{"compound": "Ca7NbSi2N9", "space_group": "No. 11", "system": "n-type conduction", "method": "r²SCAN + SOC", "thermoelectric power at 900 K and a carrier density of 1e+18 cm⁻³ [μV K⁻¹]": -623, "thermoelectric power at 900 K and a carrier density of 1e+19 cm⁻³ [μV K⁻¹]": -425, "thermoelectric power at 900 K and a carrier density of 1e+20 cm⁻³ [μV K⁻¹]": -232, "thermoelectric power at 900 K and a carrier density of 1e+21 cm⁻³ [μV K⁻¹]": -65}